| compound | space group | method | r2SCAN square-wire resistivity ρ (w = 8 nm, T = 300 K) [μΩ·cm] |
|---|---|---|---|
| HoGa2 | P6/mmm | r²SCAN | 39.2 |